formula	symmetry	system	theory	remark	result	expt.
C17H19ClN2O3	No. 5	-	r2SCAN+rVV10 shifted to the HSE06 gap	-	photon energy hν at the 1 per micron onset of direct absorption 3.92 eV; calculated absorption onset energy minus bandgap 0.08 eV; photon energy hν at the 10 per micron onset of direct absorption 3.92 eV; direct-transition absorption coefficient α(589 nm) 0.00 per μm; ideal solar cell efficiency η (thickness L = 0.5 μm, direct absorption) 0.1 %	-
L12 ScAl3	-	-	r2SCAN	-	calculated bandgap 0.0 eV	-
CH2O2·HF	No. 62	-	r2SCAN+rVV10	-	mean Bader charge on carbon atoms 1.67 e; mean Bader charge on hydrogen atoms 0.53 e; mean Bader charge on oxygen atoms -1.24 e; mean Bader charge on fluorine atoms -0.78 e	-
K6Co2O5(110) slab	No. 136	CoO2-terminated, with 4 K beneath, from the bulk band edges	r2SCAN+U	-	CBM depth below vacuum 0.6 eV	-
Rb2KAgO	No. 123	-	r2SCAN+rVV10 shifted to the HSE06 gap	-	calculated absorption onset energy minus bandgap 0.10 eV; photon energy hν at the 10 per micron onset of direct absorption 2.62 eV; direct-transition absorption coefficient α(589 nm) 8.8 per μm; ideal solar cell efficiency η (thickness L = 0.5 μm, direct absorption) 29.6 %	-
antifluorite Mg2Ge	Fm-3m	-	r2SCAN	-	me* (DOS) 0.58 m_e; CB effective density of states at room temperature 1.1e+19 cm⁻³; energy separation to the next conduction band 0.51 eV; effective mass of holes 0.36 m_e; hole density-of-states effective mass 1.8 m_e; VB effective density of states at room temperature 6.1e+19 cm⁻³	hole mass 0.31 m_e (CaF2 type, single value for the two degenerate upper valence bands)
Cu3AuN	No. 221	-	PBEsol	-	E_f 0.2 eV/atom	-
beta-CaP2O6	-	-	r2SCAN	-	B/G 1.67; P-wave velocity VP 5.96 km/s; transverse speed of sound 3.44 km/s; Debye-averaged speed of sound 3.82 km/s; Debye temperature 486 K; lower limit of lattice thermal conductivity 1.3 W/(m K)	-
NaBiTi2O6	No. 99	-	r2SCAN	-	G_Hill 34.51 GPa; VRH-averaged elastic modulus E 89.42 GPa; total-energy difference E − E_C2/c -47.81 meV per atom; Poisson's ratio (Hill) 0.295; longitudinal acoustic velocity (polycrystalline average) 4.621 km/s	-
film of TiW(100) (Fd-3m) [bcc (100)] on MgSe2(100) (Pa-3)	-	-	r2SCAN+rVV10	-	minimum interfacial distance 2.51 angstrom; interface dipole -1.59 eV	-
Ca2Pd3As2	No. 12	-	r2SCAN	-	avg. Im ε_inter for λ from 800 to 2500 nm 23	-
Mn2RuSi(111) slab	No. 216	Mn-terminated, with Si beneath	r2SCAN	-	E_vac − EF 3.1 eV	-
CsCuInBr6	P1	-	r2SCAN+rVV10	-	energy above the convex hull 57 meV per atom; energy of cohesion 2.86 eV/atom; density 4.62 g/cc	-
rock-salt CaO	Fm-3m	+1.2% uniaxial strain along [110]	rigid-ion Morse (force field)	-	total energy per atom referenced to zero strain 0.843 meV per atom; uniaxial stress (tension positive) 1.654 GPa	-
In2(CN2)3	No. 167	-	r2SCAN+rVV10	-	density 3.80 g/cc; E_compound − E_competing phases 1 meV per atom; energy of cohesion 5.27 eV/atom	-
CdCuZn2O4	No. 10	-	SOGGA	-	DOS near EF (about ±0.2 eV) 0.456 states/eV per atom	-
Zn2Sn2AsP3	No. 5	substitutional Sb on the Sn site, at the chemical potential limit most favorable to the defect	r2SCAN with HSE06 band edges	-	defect formation energy ΔHD,q (q = +1, EF = EV) 0.33 eV; defect formation energy ΔHD,q (q = 0, EF = EV) 1.43 eV; defect formation energy ΔHD,q (q = -1, EF = EV) 2.89 eV	-
VMo2Mn	No. 216	-	r2SCAN	-	lowest optical phonon frequency at Γ (imaginary shown as negative) 213.2 1/cm	-
Pb4SnF10	No. 166	-	r2SCAN	-	E_f -2.5 eV/atom	-
Cd2AsI	No. 156	-	r2SCAN+rVV10	-	magnetization M 0.0 Bohr magnetons per atom	-
cubic KZnF3	-	-	r2SCAN+rVV10	-	compression modulus 88 GPa	bulk modulus 79.97 GPa (cubic perovskite, 295 K, adiabatic, from single-crystal elastic constants, ultrasonic pulse)
Bi3In4S10	No. 2	substitutional O on the S site, Wyckoff 2i, at 0.38 0.38 0.48 in direct coordinates	r2SCAN with HSE06 band edges	further charges may be stable	(1+/0) donor level above the valence band 0.12 eV; (1+/0) donor level below the conduction band 1.46 eV; (0/2-) transition level above the valence band 1.41 eV; (0/2-) transition level below the conduction band 0.17 eV	-
Sc2MgIr5B2	No. 127	-	r2SCAN	-	density of states at the Fermi energy including spin-orbit interaction 0.31 per eV per atom; cohesive energy with SOC 6.24 eV/atom	-
MgH4O2Br2	C2/m	-	r2SCAN	-	lowest optical phonon frequency at Γ (imaginary shown as negative) 44.46 1/cm; ⟨ε∞⟩ 2.520; static refractive index n(0) averaged over directions 1.587	-
IrBiAs	P21/c	electrons	HSE06 + spin-orbit coupling	-	600 K Seebeck coefficient when doped to 1e+18 carriers per cubic centimeter -55 uV/K; 600 K Seebeck coefficient when doped to 1e+19 carriers per cubic centimeter -291 uV/K; 600 K Seebeck coefficient when doped to 1e+20 carriers per cubic centimeter -144 uV/K; 600 K Seebeck coefficient when doped to 1e+21 carriers per cubic centimeter -68 uV/K	-
In4Sn3O12	P1	N on O's site, site 1a at 0.57 0.1 0.46	r2SCAN with HSE06 band edges	further charges may be stable	(3+/1-) transition level above the valence band 1.68 eV; (3+/1-) transition level below the conduction band 1.07 eV	-
K3ErSi3O8(OH)2	Pnma	Zr on Er's site, in the growth that favours it most	r2SCAN with HSE06 band edges	further charges may be stable	defect formation energy ΔHD,q (q = +1, EF = EV) -3.01 eV	-
FePt6Ag	P4/mmm	-	r2SCAN	-	magnetisation μ0M 0.47 T; spin polarisation P(EF) 3 %	-
rhombohedral LaAlO3	-	substitutional Mg on the Al site neighboring substitutional Sr on the La site	HSE06	a level of Mg_Al–Sr_La may be missing	total magnetic moment in charge state 0 0 μ_B; total magnetic moment in charge state -2 0 μ_B	-
Y2HfC3	No. 139	-	revTPSS	-	calculated bandgap 0.0 eV	-
Sc2ZrIr3	No. 123	-	r2SCAN	-	compression modulus 179 GPa	-
Eu3RuO7	No. 63	-	r2SCAN	-	hole mass parallel to the c-axis 3.4 m_e; hole eff. mass (b direction) 5.8 m_e; hole effective mass along a 36 m_e	-